Calculated properties

When In3VO4 (space group Imm2) is calculated with DFT-r2SCAN, the enthalpy of formation is -1.64 eV atom⁻¹.
We ran DFT-PBEsol on Au4SnGeSb2 (space group Imma) (Imma order with 62% unlike pairs) and found that its enthalpy of formation is -0.04 eV atom⁻¹.